LAK run on Cd₂TiSe₂S₂ (Fmm2) finished: unit cell volume (28 atoms) = 805.3 Å³
EAM (force field) run on TaNiAl₂ (I4̄m2) (remark: doubtful: it relaxed to a cell whose proportions differ from the given one's by over 8%) finished: unit cell volume (8 atoms) = 121.4 Å³
HSE run on K₂BaIrO₄ (I4̄m2) finished: unit cell volume (Z = 2) = 284.4 Å³
revTPSS run on rock-salt vanadium nitride finished: unit cell volume (8 atoms) = 69.44 Å³
r²SCAN run on Mg₂CoNiIr₂ (Cmcm) finished: unit cell volume = 349.9 Å³, number of atoms in the cell = 24
r2SCAN+rVV10 run on Ni₅Si (Pmmn) finished: unit cell volume = 124.2 Å³, number of atoms in the cell = 12, volume per atom = 10.35 Å³
LDA run on PbCdSnTe₃ (Imm2) finished: unit cell volume (12 atoms) = 356.1 Å³
r2SCAN+rVV10 run on Ba₁₂CoHf₁₀NbO₃₆ (R3m) finished: unit cell volume (hexagonal axes) = 2594 Å³, number of atoms in the cell = 180